Computed values

We ran DFT-r2SCAN on AgCoP (P4/nmm) and found that its volume per atom is 14.0 Å^3/atom.

When U2Rh3Si5 (Ibam) is calculated with DFT-r2SCAN, the volume per atom is 16.6 Å^3/atom.